Computed values

NaV2O4 in C2/c by AM05 → magnetic moment 0.0 μB per atom
Fr2KRuF6 in Fm-3m by DFT-r2SCAN → magnetic moment 0.1 μB per atom
La2Ce2Au3Ga in Pmm2, 1 + 1 superlattice by DFT-r2SCAN → magnetic moment 0.3 μB per atom
Sr4GaMoO8 in Cmmm by r²SCAN+U → magnetic moment 0.0 μB per atom
Nb3Cr2In in P-1 by DFT-r2SCAN → magnetic moment 0.0 μB per atom
Cs5USe5 in C2/m by r²SCAN+rVV10 → magnetic moment 0.0 μB per atom
C12H8CoCuN8O4 in C2/c by r²SCAN+rVV10 → magnetic moment 0.1 μB per atom
TiAlSi in Cmcm by DFT-r2SCAN → magnetic moment 0.0 μB per atom